HSE06 + spin-orbit coupling predicts that the junction between SiGe (Ge content 31.25%) and SiSn (Sn content 6.25%), strained to Si (001) has a conduction band discontinuity ΔEc (positive if higher in the second layer) of -0.121 eV, a valence band discontinuity ΔEv (positive if higher in the first layer) of 0.071 eV, a calculated energy gap of the first layer of 0.896 eV and a calculated energy gap of the second layer of 0.846 eV. r²SCAN gives Na2CdSnSe3S (space group P1) an average distance d_avg from Se to the 4 nearest atoms of 2.747 Å. r²SCAN predicts that BaN2 (space group I4/mmm, no. 139) has a main component Vzz of the EFG tensor at Ba of -15.8 ×10²¹ V/m², an EFG asymmetry parameter η at the Ba site of 0.00, a Ba quadrupolar coupling constant CQ (absolute value) of 90.4 MHz, a highest ν_NQR(Ba) of 45.2 MHz, a main component Vzz of the EFG tensor at N of -0.92 ×10²¹ V/m² and an EFG asymmetry parameter η at the N site of 0.00. r²SCAN predicts that alpha-SnF2 has an average atomic basin volume of tin from Bader analysis of 23.0 Å³ and an average atomic basin volume of fluorine from Bader analysis of 14.9 Å³. LDA gives a neutral Cl vacancy defect in LiCl (space group F-43m, no. 216) (supercell of 54 atoms) a total spin moment per cell of 1 μ_B and a max. atomic spin moment ms of 0.026 μ_B. HSE06 + spin-orbit coupling gives holes in Al4GeO8 (space group C2/m) (remark: The holes are so heavy that they may hop rather than move in bands, which the calculation assumes) an absolute Seebeck coefficient S(T = 300 K) at doping level N = 1e+18 cm⁻³ of 712 μV K⁻¹, an absolute Seebeck coefficient S(T = 300 K) at doping level N = 1e+19 cm⁻³ of 513 μV K⁻¹, an absolute Seebeck coefficient S(T = 300 K) at doping level N = 1e+20 cm⁻³ of 315 μV K⁻¹ and an absolute Seebeck coefficient S(T = 300 K) at doping level N = 1e+21 cm⁻³ of 121 μV K⁻¹. PBEsol predicts that Ta3WAs4 (space group C2) has a lowest zone-center optical phonon frequency (negative if imaginary) of 100.9 cm^-1. r²SCAN gives ZrCo3B2 (space group P6/mmm, no. 191) a bare Drude plasma energy of 4.67 eV, a lowest unscreened intraband plasma energy over electric-field directions of 2.95 eV, an energy of the lowest-lying plasmon of 14.00 eV, a quasi-static Q_LSPR (−ε1/ε2) at 633 nm of 0.23, a solar absorptance αs (opaque) of 39 % and a light transmittance τv of a 10 nm layer of 23 %. r2SCAN+SOC predicts that ZrMoSi (space group Fmmm, no. 69) has a V/N of 16.4 Å3/atom. r2SCAN+rVV10 gives Fm-3m CsF(100) on P-3m1 Ba5Ta4O15(0001) a W_sep of 0.660 J/m^2, a minimum atom–atom distance between film and substrate of 2.58 Å and an interface dipole potential of -0.563 eV. r²SCAN predicts that the SrNb5Se8(20-1) surface (space group C2/m, no. 12) (Sr-terminated, with Se beneath) has a WF of 2.92 eV. r2SCAN + spin-orbit coupling predicts that AgPO3 (space group P21/c, no. 14) has a valence-band spin splitting Δv of 0.00 meV, a valence-band spin-splitting coefficient α of 0.00 eV Å, a spin-orbit-induced spin splitting in the conduction band of 0.00 meV and a spin-splitting coefficient α for conduction electrons of 0.00 eV Å. r2SCAN+rVV10 with HSE06 band edges gives N on O's site in Sn2(SO4)3 (space group P-1) (site 2i at 0.31 0.77 0.03) a trap level Et − Ev (+/0) of 0.63 eV, a trap depth Ec − Et (+/0) of 3.99 eV, a trap level Et − Ev (0/-) of 1.33 eV and a trap depth Ec − Et (0/-) of 3.29 eV. Boltzmann equation in r2SCAN gives Al4C2SeS (space group I-4) a ratio of coherence conductivity κc to total lattice thermal conductivity κL at 300 K (BTE with the r2SCAN functional) of 0.29 %, a κL,max/κL,min at 300 K (r2SCAN, BTE) of 1.07, a 300 K lattice thermal conductivity (LTC) in the lowest-κ direction from r2SCAN Boltzmann transport calculations of 32.61 W/m-K, an average frequency-normalised phonon linewidth at 300 K (Boltzmann transport, r2SCAN) of 0.35 % and a directionally averaged lattice contribution to the thermal conductivity at 300 K (DFT, r2SCAN) of 33.4 W/m-K. r²SCAN gives Ba2ZnSi2O7 (space group C2/c, no. 15) a formation energy per atom of -3.00 eV atom⁻¹. PBEsol predicts that AgNi5 (space group Cmmm, no. 65) has a net magnetic moment μ of 0.44 μB/atom.